[PBEsol on HSE06 bands + spin-orbit coupling] LiRhSe2 (No. 164): orientation-averaged electron mobility at 300 K = 84.72 cm²/(V s), μe,ab (300 K) = 91.64 cm²/(V s), c-axis electron mobility at 300 K = 70.87 cm²/(V s), μh (300 K, directional average) = 56.65 cm²/(V s), basal-plane μp at 300 K = 55.25 cm²/(V s), hole mobility along the c axis at 300 K = 59.45 cm²/(V s)
[HSE06 hybrid DFT] Al40O60 glass (at.%), Zr_Al, site average (remark: this method missed its lab check; a learned potential made the glass; often inside a band): vertical charge transition level above the VBM, charge +1 to 0 = 5.68 eV, vertical trap depth below the conduction band edge for q = +1 → 0 = -0.23 eV
[r2SCAN meta-GGA] Mn3NiRh12 (No. 123): ΔHf = -0.15 eV atom⁻¹
[r²SCAN+rVV10] Ba2InGeSe5 (Cmc21): avg. Bader vol. (Ba) = 26.7 Å³, avg. Bader vol. (In) = 19.8 Å³, avg. Bader vol. (Ge) = 18.0 Å³, avg. Bader vol. (Se) = 33.6 Å³
[BEEF-vdW] SrMg3C8 (No. 8) (remark: doubtful: it includes the strain energy of another functional's geometry): ΔHf = 0.20 eV atom⁻¹
[DFT-LDA] Pd6Cu2AgZn3 (No. 2) (remark: doubtful: it includes the strain energy of another functional's geometry): ΔHf = -0.24 eV atom⁻¹
[r²SCAN + spin-orbit coupling] SbAs3Se6 (P21/m) (remark: The undoped crystal's own electrons and holes change the coefficient by 10 μV/K or more up to 10¹⁸ per cm³ at 600 K and up to 10¹⁹ at 900 K, and the second set's often at heavier doping and lower temperature too. Those values, of which some even have their sign reversed, hang on the gap, and on giving electrons and holes the same relaxation time. r2SCAN usually makes a gap too narrow. HSE06 gives these bands a gap of 0.91 eV): undoped Seebeck coefficient along the third-best conducting direction at 300 K = -494 uV/K, undoped Seebeck coefficient along the third-best conducting direction at 600 K = -266 uV/K, undoped Seebeck coefficient along the third-best conducting direction at 900 K = -192 uV/K
[r2SCAN meta-GGA] ZrTiW (Imma): compression modulus = 155 GPa
[r²SCAN+rVV10] NaAgHg2Cl6 (No. 15): 4d orbital population per Ag atom (occupied states) = 9.9, VBM-referenced center of mass of the occupied Ag 4d partial DOS = -1.71 eV, 5d orbital population per Hg atom (occupied states) = 10, VBM-referenced center of mass of the occupied Hg 5d partial DOS = -5.98 eV, 3p orbital population per Cl atom (occupied states) = 5.6, VBM-referenced center of mass of the occupied Cl 3p partial DOS = -2.47 eV
[r2SCAN meta-GGA] Ti4VPd3 (No. 123): total magnetic moment per atom = 0.00 μB per atom
[r2SCAN meta-GGA] BaMg2AuGa (No. 107): ΔHf = -0.49 eV atom⁻¹
[r2SCAN meta-GGA] Ba3SnTe4 (No. 221) (remark: doubtful: the cell and its end members may not have kept one structure): ΔH_mix relative to SnTe (Fm-3m) and BaTe (Fm-3m) = 68.26 meV atom⁻¹